compound & symmetry & system & theory & remark & result \\
\hline
Al$_4$TiO$_8$ & No. 12 & Ti-on-Al antisite defect, site 4i at 0.24 0 0.63 & DD-RSH-CAM & further charges may be stable & transition level above valence band (+1/0) 4.56 eV; transition level below conduction band (+1/0) 1.62 eV \\
Cu$_3$Al & No. 194 & - & DFT-PBEsol & - & density of states within about 0.2 eV of the Fermi level 0.316 states/eV per atom; energy relative to the Fm-3m structure -20.65 meV/atom \\
ScI3 & R-3 & - & r²SCAN+rVV10 & without LO-TO splitting & top optical phonon 256 cm-1 \\
La$_2$Ir$_4$AlGe$_3$ & No. 115 & - & DFT (r2SCAN) & metallic, and in good metals electrons carry most of the heat & bulk over shear modulus 3.33; longitudinal sound speed 4.39 km/s; transverse sound speed 2.03 km/s; mean sound speed 2.29 km/s; Debye temperature 257 K; minimum lattice thermal conductivity 0.67 W/(m K) \\
Hf$_5$Zn & No. 123 & - & DFT (r2SCAN) & - & reflectance (450 nm) 48 %; reflectance (550 nm) 52 %; reflectance (633 nm) 52 %; reflectance (650 nm) 53 % \\
hexagonal barium metatitanate & No. 194 & O interstitial & r²SCAN with HSE06 band edges & further charges may be stable; The perfect crystal gains by a distortion that a defect or a carrier set off in another calculation, so it is probably unstable at 0 K, and these numbers are for the undistorted form & zero phonon line (hole capture at charge -2) 1.71 eV; classical barrier to nonradiative capture (hole capture at charge -2) 0.06 eV \\
Pb$_4$SrTe$_5$ & No. 166 & - & DFT-PBEsol & - & hole mass (harmonic mean over directions) 0.166 m_e \\
PdAl$_2$ & No. 62 & - & DFT (r2SCAN) & - & bulk modulus 126 GPa \\
ordered Mn$_3$Si$_{1.5}$Ge$_{0.5}$ & No. 160 & at 6 GPa & DFT-PBEsol & - & volume 12 Å³/atom \\
Sn(100) coating on CaMoO$_4$(001) & - & - & r²SCAN+rVV10 & this method failed a lab check: a work of adhesion's change between two substrates & work of separation 0.330 J/m²; work of adhesion (at most twice the metal's surface energy) 0.331 J/m²; contact angle 116 degrees \\
BeAlAsSe & No. 31 & - & r²SCAN+rVV10 & - & volume 20 Å³/atom \\
Ca$_6$As$_2$ON & No. 123 & - & DFT (r2SCAN) & - & nearest neighbours (Ca–N) 2.32 Å; nearest neighbours (Ca–O) 2.35 Å; nearest neighbours (Ca–As) 3.26 Å \\